Simulation summary

Within r2SCAN+rVV10, the Mössbauer hyperfine parameters of 119Sn in Sr3SnSe4 (#123) is found to have an isomer shift at Sn nuclei (CaSnO3 or SnO2 standard) of 3.84 mm/s, a tin quadrupole splitting Δ of -0.10 mm/s, a main component Vzz of the EFG tensor at Sn of 1.21 ×10²¹ V/m² and an EFG asymmetry parameter η at the Sn site of 0.00.
The 119Sn Mössbauer spectrum of Ba6Sn2Ge (P-62m) was studied in r2SCAN, where its isomer shift at Sn nuclei (CaSnO3 or SnO2 standard) equals 1.92 mm/s, its tin quadrupole splitting Δ equals -0.42 mm/s, its main component Vzz of the EFG tensor at Sn equals 5.01 ×10²¹ V/m² and its EFG asymmetry parameter η at the Sn site equals 0.00.
The Mössbauer hyperfine parameters of 119Sn in Nd3CuSnS7 (#173) was studied in r2SCAN, where its isomer shift at Sn nuclei (CaSnO3 or SnO2 standard) equals 1.34 mm/s, its tin quadrupole splitting Δ equals 0.25 mm/s, its main component Vzz of the EFG tensor at Sn equals -3.06 ×10²¹ V/m² and its EFG asymmetry parameter η at the Sn site equals 0.00.
Within r2SCAN, the Mössbauer hyperfine parameters of 119Sn in La4AuSn (#11) is found to have an isomer shift at Sn nuclei (CaSnO3 or SnO2 standard) of 1.81 mm/s.
Within r2SCAN, the Mössbauer hyperfine parameters of 119Sn in Fr2SnO3 (#63) is found to have an isomer shift at Sn nuclei (CaSnO3 or SnO2 standard) of 0.50 mm/s, a tin quadrupole splitting Δ of -0.59 mm/s, a main component Vzz of the EFG tensor at Sn of 6.32 ×10²¹ V/m² and an EFG asymmetry parameter η at the Sn site of 0.92.
The 119Sn Mössbauer spectrum of Hf3Ti4Sn2 (C2/m) was studied in r2SCAN, where its isomer shift at Sn nuclei (CaSnO3 or SnO2 standard) equals 1.50 mm/s, its tin quadrupole splitting Δ equals -0.32 mm/s, its main component Vzz of the EFG tensor at Sn equals 3.88 ×10²¹ V/m² and its EFG asymmetry parameter η at the Sn site equals 0.09.
The 119Sn Mössbauer spectrum of Zr4SnC2P (P-6m2) was studied in r2SCAN, where its isomer shift at Sn nuclei (CaSnO3 or SnO2 standard) equals 2.08 mm/s, its tin quadrupole splitting Δ equals 2.74 mm/s, its main component Vzz of the EFG tensor at Sn equals -33.1 ×10²¹ V/m² and its EFG asymmetry parameter η at the Sn site equals 0.00.
Within r2SCAN+rVV10, the Mössbauer hyperfine parameters of 119Sn in RbBeSnCl5 (#15) is found to have an isomer shift at Sn nuclei (CaSnO3 or SnO2 standard) of 4.37 mm/s, a tin quadrupole splitting Δ of 0.97 mm/s, a main component Vzz of the EFG tensor at Sn of -11.5 ×10²¹ V/m² and an EFG asymmetry parameter η at the Sn site of 0.30.